DFT results

| compound | space group | method | mean distance from S to its 3 nearest neighbours [Å] |
|---|---|---|---|
| ZnInGaTeS₃ | P1, No. 1 | HSE06 hybrid DFT | 2.392 |